First-principles data

Compound	Space group	Functional	Remark	Result
BCN	Cm	r2SCAN+rVV10	-	unit cell volume (Z = 20) 525.6 Å³
DyCuOSe	P4/nmm	PET-OMat-S (machine-learned potential)	not the ground state	volume of the conventional unit cell (8 atoms) 132.2 Å³
YNbPd₂Se₅	P1	r2SCAN+rVV10	-	volume of the unit cell 1653 Å³; number of atoms in the cell 72
Li₃AuS₂	Ibam	r2SCAN+rVV10	-	cell volume V (Z = 4) 403.7 Å³
spinel trinickel tetrasulfide	-	vdW-DF-cx	-	unit cell volume 818.2 Å³; number of formula units Z 8; volume per atom 14.61 Å³
SrSnHgO₂Cl₂	Cm	DFT (PBEsol)	-	unit cell volume 292.1 Å³; number of formula units Z 2
Sb₂GaP₃	R3	DFT (PBEsol)	-	volume of the unit cell (hexagonal axes) 887.7 Å³; number of atoms in the cell 36
MgPtCuIn	F-43m	DFT (PBEsol)	-	unit cell volume 256.6 Å³; number of atoms in the cell 16
Co₃S₄ (tricobalt tetrasulfide)	Fd-3m	rev-vdW-DF2	-	cell volume V 793.0 Å³; number of atoms in the cell 56
Be₂CdHgSe₄	I-4	r2SCAN meta-GGA	-	volume of the unit cell 356.2 Å³; number of formula units Z 2; volume per atom 22.26 Å³
LiBGeS₄	I-4	PET-OMat-S+D3(BJ) (machine-learned potential)	-	volume of the unit cell 259.1 Å³; number of atoms in the cell 14
ZnSnPBi	Cc	PET-MAD-S 1.6 (machine-learned potential)	-	volume of the unit cell (16 atoms) 447.1 Å³